| crystal | space group | method | resistivity rise at 300 K [% per K] | resistivity at 77 K [μΩ cm] | resistivity of 8nm wire along best of three axes at 300 K [μΩ cm] | current weighted mean free path at 300 K [nm] | Drude lifetime at 300 K [fs] | electronic thermal conductivity by Wiedemann Franz at 300 K [W/(m K)] |
|---|---|---|---|---|---|---|---|---|
| HgPdLa | P-62m | PBEsol + spin-orbit coupling | 0.34 | 11 | 40 | 4.0 | 9.1 | 14 |